First-principles data

1. Ga2In2Mg5Pd [P4/mbm]: r²SCAN ρ × λ (worst axis) 20.4 ×10⁻¹⁶ Ω m²
2. FeZn2Zr3 [P4/mmm]: r²SCAN ρ × λ (worst axis) 79.7 ×10⁻¹⁶ Ω m²
3. ordered Hf0.5Ti0.5Nb2 [P-1]: r²SCAN ρ × λ (worst axis) 10.4 ×10⁻¹⁶ Ω m²
4. AuIn4La [Cmcm]: r²SCAN ρ × λ (worst axis) 24.6 ×10⁻¹⁶ Ω m²
5. Ag2Al7La3 [R-3m]: r²SCAN ρ × λ (worst axis) 34.2 ×10⁻¹⁶ Ω m²
6. ordered Au7In0.5Al0.5 [Amm2]: r²SCAN ρ × λ (worst axis) 13.5 ×10⁻¹⁶ Ω m²
7. IrPt4 [I4/m]: r²SCAN ρ × λ (worst axis) 6.37 ×10⁻¹⁶ Ω m²
8. ZrCu2 [Cmcm]: r²SCAN ρ × λ (worst axis) 86.3 ×10⁻¹⁶ Ω m²
9. Ba2In4Ga3Al [P-4m2]: r²SCAN ρ × λ (worst axis) 65.4 ×10⁻¹⁶ Ω m²
10. LaSe3Sr2 [P-3m1]: r2SCAN+rVV10 ρ × λ (worst axis) 160 ×10⁻¹⁶ Ω m²
11. Ti2TaCo [P4/mmm]: r²SCAN ρ × λ (worst axis) 21.5 ×10⁻¹⁶ Ω m², charge-current spin polarization P_j -17 %
12. Ag2Au3F6 [R-3c]: r²SCAN ρ × λ (worst axis) 39.2 ×10⁻¹⁶ Ω m²
13. Hf2RhZn [P4/mmm]: r²SCAN ρ × λ (worst axis) 14.7 ×10⁻¹⁶ Ω m²
14. HfSiV [Pnma]: r²SCAN ρ × λ (worst axis) 27.9 ×10⁻¹⁶ Ω m²
15. Ga3RuZr2 [P63/mmc]: r²SCAN ρ × λ (worst axis) 32.1 ×10⁻¹⁶ Ω m², charge-current spin polarization P_j 23 %
16. BiGa2Sr5 [I4/mcm]: r²SCAN ρ × λ (worst axis) 90.4 ×10⁻¹⁶ Ω m², charge-current spin polarization P_j 7 %
17. Rh3Y3Zn [Cmcm]: r²SCAN ρ × λ (worst axis) 24.9 ×10⁻¹⁶ Ω m²
18. Au4Ge3La2Mg [P-4m2]: r²SCAN ρ × λ (worst axis) 27.7 ×10⁻¹⁶ Ω m²
19. Al4Au3CuLa2 [P-4m2]: r²SCAN ρ × λ (worst axis) 22.9 ×10⁻¹⁶ Ω m²
20. CoFe4RhSi2 [P-4m2]: r²SCAN ρ × λ (worst axis) 13.9 ×10⁻¹⁶ Ω m², charge-current spin polarization P_j 88 %
21. Al8CaSc3 [R3m]: r²SCAN ρ × λ (worst axis) 18.0 ×10⁻¹⁶ Ω m²
22. FeMn [Cm]: r²SCAN ρ × λ (worst axis) 98.1 ×10⁻¹⁶ Ω m²
23. Ta3Fe [P4/mmm]: r²SCAN ρ × λ (worst axis) 28.9 ×10⁻¹⁶ Ω m²
24. La2MgRh2 [P4/mbm]: r²SCAN ρ × λ (worst axis) 81.0 ×10⁻¹⁶ Ω m²